DFT results

According to r²SCAN, CdZn2TeBr4 (I-4m2) has a total spin moment per formula unit of 0.00 μB.